ordered Ta2.5Nb0.5Sb [P-4m2] was studied in r²SCAN (remark: metallic, and in good metals electrons carry most of the heat), where its B/G equals 2.14, its longitudinal elastic wave velocity (vl) equals 4.76 km/s, its transverse sound velocity equals 2.55 km/s, its average sound velocity equals 2.85 km/s, its characteristic Debye temperature Θ equals 322 K and its κph,min equals 0.79 W/mK.